B2 TmCd / vdW-DF-cx / unit-cell volume: 48.08 Å³ / number of formula units Z: 1 / volume per atom: 24.04 Å³
rutile TiO2 (P42/mnm) / RPBE / unit-cell volume: 65.32 Å³ / number of formula units Z: 2